Calculated properties

- HfTaN2 [P-3m1]: PET-OMAD-S (machine-learned potential) entropy at 298.15 K 90.56 J/(mol K)